Calculations on Ca2La7 in P-31m, no. 162 with r²SCAN yield a log moment slope with log volume of 1.30 and a hydrostatic bulk modulus of 21.8 GPa.
With SG4, we obtain for GaAlS2Se in Cm, no. 8 ((100) biaxial strain, ε∥ = +1%, ε⊥ = 0) a lowest optical phonon at the zone centre (negative if imaginary) of 81.45 cm⁻¹, a mean electronic relative permittivity of 6.024 and a long-wavelength refractive index (mean over directions) of 2.454.
With r2SCAN+rVV10, we obtain for La2Zn3P4 in Pmc2_1, no. 26 an energy of formation of -1.0 eV per atom.
With r2SCAN+rVV10, we obtain for Sc2Po3 in C2/m, no. 12 a colour CIELAB (L*) of 71, a colour CIELAB (a*) of 3, a colour CIELAB (b*) of 5 and a colour CIELAB (C*) of 6.
With r²SCAN, we obtain for Ti3MoPd in Cmcm, no. 63 an interband ε2 (3 eV) of 19 and an interband ε2 (5 eV) of 9.4.
Calculations on a neutral aluminum monovacancy (V_Al) in AuAl in P2_1/m, no. 11 (Wyckoff position 2e at (0.55, 0.25, 0.32), Al-rich limit) with r²SCAN yield a unrelaxed formation energy of 1.28 eV.
Calculations on Tl2U3WO12 in P-1, no. 2 with HSE06 yield a calculated least direct gap of 2.86 eV.
With r2SCAN on a learned potential's paths, we obtain for aluminum vacancy (V_Al) diffusion in triclinic Mn4Al11 (path: the easiest) a migration barrier of 0.58 eV.
Calculations on Li2Tl(CO3)(PO4) in P2_1/m, no. 11 with r²SCAN yield an energy above hull of 56 meV/atom, a cohesive energy of 4.87 eV/atom, a density of 4.26 g/cm³ and a formation energy with spin-orbit coupling of -1.853 eV/atom.
Calculations on SrZrGeO5 in C2/c, no. 15 with r2SCAN with the gap of HSE06, with independent particles yield a highest principal long-wave refractive index of 1.87 and an energy of the single oscillator that stands for its dispersion of 10.0 eV.
Calculations on electrons in Ca2ZrTiSi2O10 in P-1, no. 2 with HSE06 with spin–orbit coupling (remark: The electrons are so heavy that they may hop rather than move in bands, which the calculation assumes) yield a highest power factor over relaxation time (300 K) of 11 ×10¹⁰ W/(m K² s), a highest power factor over relaxation time (600 K) of 11 ×10¹⁰ W/(m K² s) and a highest power factor over relaxation time (900 K) of 12 ×10¹⁰ W/(m K² s).
With r2SCAN+rVV10, we obtain for BiNiTe in P3m1, no. 156 an interband ε2 (0.5 eV) of 29, an interband ε2 (0.75 eV) of 31, an interband ε2 (1 eV) of 29, an interband ε2 (1.25 eV) of 27, an interband ε2 (1.5 eV) of 25 and an interband ε2 (2 eV) of 25.
Calculations on CeCuSe2 in P2_1/c, no. 14 with r²SCAN yield a shear modulus of 33.8 GPa, a Young's modulus of 86.2 GPa, a Poisson ratio of 0.27, a density of 6.57 g/cm³, a hydrostatic bulk modulus of 62.6 GPa and a universal anisotropy index of 0.28.
Calculations on Mg3Mn2N4 in I4/mmm, no. 139 with r²SCAN yield an energy of formation of -0.6 eV per atom.
With r²SCAN, we obtain for SrPdAl in P-62m, no. 189 a lowest optical phonon at the zone centre (negative if imaginary) of 49.19 cm⁻¹.
Calculations on Ir2Si in Pnma with r²SCAN yield a superconducting gap of 0.12 meV, a London penetration depth of 73 nm, a coherence length of 410 nm, a Sommerfeld coefficient with phonon enhancement of 4.5 mJ/(K² mol of formula units), a states of both spins at Fermi level of 0.44 per eV per atom and a plasma energy of 3.3 eV.